Y3P (space group Pnma) | r²SCAN+rVV10 | nearest neighbours (Y–P) 2.85 Å
FeMnB (space group P-1) | DFT-r2SCAN | plasma frequency 2.28 eV | rms Fermi velocity 2.21 ×10⁵ m/s | resistivity times mean free path 22.1 ×10⁻¹⁶ Ω m² | lowest plasma frequency 1.88 eV | highest plasma frequency 2.51 eV | resistivity times mean free path along best axis 18.8 ×10⁻¹⁶ Ω m²
ZnNi8Co2 (space group C2/m) | DFT-r2SCAN | lattice constant a 12.64 Å | lattice constant b 3.518 Å | lattice constant c 5.485 Å | density 9.181 g/cm³ | mean distance to the nearest neighbour 2.440 Å | β of the conventional cell 104.4 °
Ga9Pt2Y3 (space group Immm) | DFT-r2SCAN | states at Fermi level with spin-orbit coupling 0.28 per eV per atom
TaCrAlC (space group P63mc), (10-10) surface, 7.7 Å film | DFT-r2SCAN | density of states within about 0.2 eV of the Fermi level 0.439 states/eV per atom | spin polarisation near the Fermi level 5.05 %
GaLi3F6 (space group C2/c) | DFT-r2SCAN | formation energy -3.10 eV per atom
ordered Mg0.125Zn0.875Se (space group F-43m), interstitial Se, under the most favorable growth conditions for the defect | r²SCAN with HSE06 band edges | formation energy with Fermi level at valence band top (charge +2) 1.60 eV | formation energy with Fermi level at valence band top (charge +1) 1.87 eV | formation energy with Fermi level at valence band top (charge 0) 2.23 eV | formation energy with Fermi level at valence band top (charge -1) 5.68 eV | formation energy with Fermi level at valence band top (charge -2) 7.74 eV
CaPtP (space group Pmc21), holes | HSE06 with spin–orbit coupling | Seebeck coefficient at 300 K (doping 1e+18 per cm³) -16 μV/K | Seebeck coefficient at 300 K (doping 1e+19 per cm³) 22 μV/K | Seebeck coefficient at 300 K (doping 1e+20 per cm³) 61 μV/K | Seebeck coefficient at 300 K (doping 1e+21 per cm³) 18 μV/K
C9H8BrN3O (space group P-1) | r²SCAN+rVV10 | calculated least direct gap 3.41 eV
Sc2Sr2O5 (space group C2/m), valence-band holes | HSE06 with spin–orbit coupling | highest power factor over relaxation time (300 K) 15 ×10¹⁰ W/(m K² s) | highest power factor over relaxation time (600 K) 30 ×10¹⁰ W/(m K² s) | highest power factor over relaxation time (900 K) 37 ×10¹⁰ W/(m K² s)
monoclinic Ga2O3, biaxially strained by -1.5% in the (001) plane | DFT-r2SCAN | mean lattice thermal conductivity at 300 K 21.03 W/(m K) | mean lattice thermal conductivity at 300 K with a single isotope of each element 21.29 W/(m K); vs measured: unstrained Ga2O3 (β, C2/m): thermal conductivity 21 W/(m K)
PbBa2F8 (space group Cm) | r²SCAN shifted to the HSE06 gap | onset of direct absorption at 1 per μm 4.45 eV | calculated onset above band gap 0.08 eV | onset of direct absorption at 10 per μm 4.82 eV | direct absorption at 589 nm 0.00 per μm | efficiency of an ideal solar cell 0.5 μm thick by direct absorption 0.0 %